First-principles data

According to r2SCAN+rVV10 and r2SCAN, Bi2OSe2 (space group Cmc21) has a ⟨ħω_LO⟩ of 26 meV.